{"compound": "melt-quenched amorphous InGaZnO4", "system": "gold interstitial", "method": "HSE06 hybrid DFT", "remark": "this method missed its lab check; a learned potential made the glass; only 3 of 6 sites gave a value; often inside a band", "standard deviation of the vertical 0 → -1 trap level above the valence band edge, taken over sites [eV]": 0.21}
{"compound": "Mg2Co3O8", "space_group": "P63mc", "method": "r2SCAN+U", "valence band effective density of states Nv at 300 K [cm⁻³]": 9.9e+20, "energy separation to the next valence band of the same spin [eV]": 0.00, "energy distance to the opposite-spin VBM [eV]": 0.24}
{"compound": "PaS3", "space_group": "P2_1/m, No. 11", "method": "r2SCAN+rVV10", "electron effective mass [m_e]": 5.60}
{"compound": "CsSbF6 (cesium hexafluoroantimonate)", "space_group": "R-3, No. 148", "method": "r2SCAN meta-GGA", "root-mean-square displacement of Cs along one axis at 298 K [Å]": 0.176, "root-mean-square displacement of Sb along one axis at 298 K [Å]": 0.158, "root-mean-square displacement of F along one axis at 298 K [Å]": 0.209}
{"compound": "Na2SnF6 (sodium hexafluorostannate)", "space_group": "P-31m, No. 162", "system": "neutral missing fluorine atom, 27-atom cell, μi = μi(pure element)", "method": "DFT-LDA", "remark": "doubtful: it includes the strain energy of another functional's geometry", "energy of formation [eV]": 4.9}
{"compound": "C26H34O8", "space_group": "P1, No. 1", "method": "r2SCAN+rVV10 shifted to the HSE06 gap", "static refractive index n(0)": 1.62, "ε∞": 2.63, "refractive index n (λ = 589 nm)": 1.64, "Δn(λ → ∞)": 0.082, "589 nm birefringence": 0.087, "Abbe number": 56}
{"compound": "NaAuI2", "space_group": "R-3m, No. 166", "method": "r2SCAN + SOC", "r²SCAN energy gap with spin-orbit interaction [eV]": 2.45}
{"compound": "PaMoO5", "space_group": "C2/c", "method": "r2SCAN meta-GGA", "net magnetization [Bohr magnetons per atom]": 0.0}
{"compound": "K14Ba2O9", "space_group": "P-3, No. 147", "method": "r2SCAN meta-GGA", "energy spacing of the two uppermost valence bands [eV]": 0.00}
{"compound": "YNb2Fe9", "space_group": "R-3m, No. 166", "method": "r2SCAN + SOC", "hardness parameter κ": 0.45, "theoretical (BH)_max [kJ/m³]": 308, "magnetization due to electron spin [T]": 1.27}
{"compound": "Sc4Ir2Pd", "space_group": "R-3m, No. 166", "method": "r2SCAN meta-GGA", "bulk resistivity times mean free path along the axis where the product is largest [×10⁻¹⁶ Ω m²]": 15.1}
{"compound": "KRb2VO4", "space_group": "I-42m", "system": "at 2.5 GPa", "method": "HSE06+BSE", "Eb (lowest direct exciton) [eV]": 2.728, "energy of the lowest optically active exciton [eV]": 3.295, "refractive index n at 589 nm with electron-hole interaction": 1.789}
{"compound": "Sr3B6O11F2", "space_group": "P2_1, No. 4", "method": "r2SCAN meta-GGA", "ε∞": 2.64, "ionic dielectric constant": 5.34, "refractive index": 1.63, "optical birefringence": 0.042, "reflectance in the transparent region below the gap": 0.057, "high-frequency polarizability α∞ [Å³ per formula unit]": 20.5}
{"compound": "Sc2IrAg", "space_group": "Fm-3m, No. 225", "system": "fixed Sc2IrCu cell", "method": "DFT (PBEsol)", "N(E) within ~0.2 eV of EF [states/eV per atom]": 0.577, "average band velocity magnitude at EF [10⁵ m/s]": 4.792}
{"compound": "K2AlO2F", "space_group": "P-3m1, No. 164", "method": "DFT (PBEsol)", "electron effective mass [m_e]": 0.43}
{"compound": "InPbO3", "space_group": "P-31m, No. 162", "method": "DFT-LDA", "lowest optical phonon frequency at Γ (imaginary shown as negative) [cm^-1]": 66.12}
{"compound": "BAl4Sb5", "space_group": "Cm, No. 8", "method": "OFR2", "theoretical bandgap energy [eV]": 0.5}
{"compound": "cubic CdSe (110) on Mg2PN3 (100)", "method": "r2SCAN+rVV10 with HSE06 band edges", "valence band offset Ev(CdSe) − Ev(Mg2PN3) [eV]": 0.01, "conduction band offset Ec(CdSe) − Ec(Mg2PN3) [eV]": -3.75}
{"compound": "Fe2Pt9Zn", "space_group": "P4/mmm, No. 123", "method": "r2SCAN meta-GGA", "modulus of rigidity [GPa]": 92.5, "Young's modulus E [GPa]": 246, "Poisson's ratio": 0.33, "volumetric mass density [g/cm³]": 18.2, "bulk modulus [GPa]": 245, "universal anisotropy index A^U": 0.35}
{"compound": "Na4Tl4Al6Si6O24BrF", "space_group": "R3", "method": "r2SCAN meta-GGA", "volume per atom [Å3/atom]": 16}
{"compound": "ZrPtSn", "space_group": "F-43m, No. 216", "method": "HSE06 hybrid DFT", "theoretical Eg^dir [eV]": 2.15, "theoretical band gap in the presence of spin-orbit coupling [eV]": 1.18, "theoretical minimum direct band gap with spin-orbit coupling [eV]": 2.19}
{"compound": "CuAgZnIn", "space_group": "F-43m, No. 216", "method": "HSE06 hybrid DFT", "lowest optical phonon frequency at Γ (imaginary shown as negative) [cm^-1]": 93.81}
{"compound": "HoOCl", "space_group": "P4/nmm", "method": "r2SCAN meta-GGA", "ratio of bulk to shear moduli (K/G)": 2.04, "longitudinal elastic wave velocity (vl) [km s⁻¹]": 4.25, "vt [km s⁻¹]": 2.31, "average elastic wave velocity vm [km s⁻¹]": 2.58, "Debye temp. [K]": 302, "κph,min [W m⁻¹ K⁻¹]": 0.76}
{"compound": "Zr4BiSb", "space_group": "I4mm, No. 107", "method": "r2SCAN meta-GGA", "electronic density of states at the Fermi level N(EF) [per eV per atom]": 0.65}